Computed values

| formula | symmetry | method | M_tot (noncollinear) [μB per formula unit] |
|---|---|---|---|
| Li3Mn2SnAs | P4mm, tetragonal | r2SCAN, by a search for non-collinear orders | 0.00 |